Simulation summary

* CaSc2Ni [P2_1/m]: r²SCAN unit cell volume 1791 Å³, number of formula units Z 18
* B4PAsSb2 [R3m]: rSCAN unit cell volume (hexagonal axes) 368.8 Å³, number of atoms in the cell 24
* gamma-Ca2SiO4: r²SCAN unit cell volume (28 atoms) 383.8 Å³
* PdSn2 [Pnnm]: MACE-MPA-0 (machine-learned potential) unit cell volume (6 atoms) 138.8 Å³
* SrAgAuSnS4 [C2]: HSE06 unit cell volume 408.2 Å³, number of atoms in the cell 16
* B6Sb5N [P31m]: MACE-MPA-0+D3(BJ) (machine-learned potential) unit cell volume 188.5 Å³, number of formula units Z 1
* TiFe [Pm-3m]: r²SCAN unit cell volume (Z = 1) 25.36 Å³
* cubic NO2 [Im-3]: r²SCAN+rVV10 unit cell volume 439.2 Å³, number of formula units Z 12
* NaCuH2S2 [Pccm]: PBE+D3(BJ) (remark: doubtful: it relaxed to a cell whose proportions differ from the given one's by over 8%) unit cell volume 185.3 Å³, number of atoms in the cell 12, volume per atom 15.44 Å³
* KAlF4 [I-4m2]: GGA-PBEsol unit cell volume 186.4 Å³, number of formula units Z 2, volume per atom 15.54 Å³
* CaLa2TiO6 [C2/m]: HSE06 unit cell volume (20 atoms) 270.3 Å³, volume per atom 13.51 Å³
* Mg2NiSe4 [Imma]: r²SCAN unit cell volume (Z = 4) 616.8 Å³
* Mg3PSb [P3m1]: RPBE unit cell volume 120.4 Å³, number of atoms in the cell 5
* Co2NiAg [I4/mmm]: GGA-PBEsol unit cell volume 96.00 Å³, number of atoms in the cell 8, volume per atom 12.00 Å³
* NaBi [P4/mmm]: r²SCAN unit cell volume 56.50 Å³, number of formula units Z 1
* Sr2Ti2Ir4Ga [C2/m]: GGA-PBE unit cell volume 388.6 Å³, number of atoms in the cell 18